Calculated properties

Task: estimate the r2SCAN+rVV10 result for Y4CdS2 in Cmcm.
Answer: bulk modulus 76 GPa

Task: estimate the DFT-r2SCAN result for SnCu₅ in No. 65 (under an applied pressure of 12 GPa).
Answer: d_max from Sn to its first coordination shell 2.639 angstrom and relative change in volume ΔV/V0 -7.020 %

Task: estimate the DFT-HSE06 result for a (001) slab of SnCd₂SiAs₄ in No. 82 (terminated by half a layer of As, with CdSi beneath, from the bulk band edges).
Answer: surface ionization energy 5.53 eV

Q: What does DFT-r2SCAN give for MgGa₂GeMo₂O₁₀ in No. 13?
A: The enthalpy of formation is -2.02 eV per atom.

Q: What does r2SCAN+rVV10 give for Rh₂ZnSiS₆ in No. 74?
A: The volume is 17.5 A^3/atom.

Task: estimate the DFT-HSE06 result for WRu2Ni in P4/mmm (+2% uniaxial strain along [001], other dimensions held).
Answer: calculated band gap Eg 0.00 eV

Q: What does DFT-HSE06 give for Cd5ZnTeS3Se2 in Cm?
A: The enthalpy of formation is -0.73 eV per atom.

Task: estimate the DFT-PBEsol result for LiFeSe2 in P63mc.
Answer: volume 16.2 A^3/atom

Q: What does r2SCAN+D4 give for zircon-type terbium phosphate?
A: The static k value is 8.3.
Measurements on it find a static permittivity of 8.5 (ceramic, microwave frequency).

Task: estimate the DFT-r2SCAN result for ordered CoSb₀.₂₅As₀.₇₅ in No. 6.
Answer: average Bader volume per Co atom 11.1 Å3, average Bader volume per Sb atom 19.1 Å3 and average Bader volume per As atom 17.1 Å3

Q: What does DFT-r2SCAN give for HgCs₂F₄ in No. 139?
A: The electronic part of the relative permittivity (εel) is 2.55, the lattice contribution to the static dielectric constant is 7.83, the refractive index n is 1.60, the n_max − n_min is 0.024, the below-bandgap Fresnel reflectance is 0.053 and the αe is 12.8 Å³ per formula unit.

Q: What does DFT-r2SCAN give for ZrNbO4 in C2/m?
A: The bulk modulus is 182 GPa.

Q: What does DFT-r2SCAN give for MoPdBaO₆ in No. 149?
A: The effective mass of electrons in the (001) plane is 2.3 m_e.

Task: estimate the DFT-r2SCAN result for Au₄KRb₂Cs in No. 166.
Answer: n(Au 5d) per atom summed over filled states 9.9 and occupied Au 5d band center relative to the valence band maximum -2.80 eV

Q: What does DFT-r2SCAN give for a (101̄0) slab of anti-CdI2-type dititanium oxide (Ti-terminated, with Ti beneath)?
A: The vacuum work function is 3.71 eV.

Q: What does r2SCAN+rVV10 give for the (0001) surface of La3HfBi5 in P63/mcm (ending in half a plane of HfBi2 over La3Bi3)?
A: The vacuum work function is 3.73 eV.

Task: estimate the DFT-HSE06 result for SnTlSbBr₆ in No. 149.
Answer: enthalpy of formation -0.82 eV per atom

Q: What does DFT-r2SCAN give for Ni2MnSi in P4/mmm?
A: The free-carrier plasma frequency is 3.35 eV, the root mean square (RMS) electron velocity on the Fermi surface is 3.38 ×10⁵ m/s, the ρλ is 16.7 ×10⁻¹⁶ Ω m², the minimum plasma frequency is 2.22 eV, the maximum Drude plasma frequency is 4.88 eV and the resistivity–mean free path product along the best axis is 8.53 ×10⁻¹⁶ Ω m².

Q: What does r2SCAN+U give for PtMn₂Ba₄O₁₀ in No. 64?
A: The hole effective mass along a is 3.8 m_e, the mh* (∥ b) is 13 m_e and the hole eff. mass (c direction) is 13 m_e.

Q: What does r2SCAN+U give for Co₂Na₃SbO₆ in No. 12 (T = 600 K)?
A: The wavenumber below which modes carry 50% of the heat in a polycrystal with 100 nm grains is 97 1/cm and the wavenumber below which modes carry 90% of the heat in a polycrystal with 100 nm grains is 236 1/cm.

Q: What does DFT-r2SCAN give for V6AlSb in Pm-3?
A: The G is 54.1 GPa, the Young's modulus is 147 GPa, the Poisson's ratio σ is 0.36, the ρ_calc is 6.61 g/cm^3, the bulk modulus is 175 GPa and the universal elastic anisotropy (AU) is 0.46.

Task: estimate the r2SCAN+rVV10 result for AuCdNaTe₂ in No. 49.
Answer: energy separation ΔE to the next valence band 0.00 eV

Task: estimate the EV93 result for Al₆Se₅S in No. 156 (-3% equibiaxial strain in (0001)).
Answer: calculated band gap Eg 1.85 eV

Q: What does DFT-r2SCAN give for SnHf₈ in No. 139?
A: The bulk modulus is 105 GPa.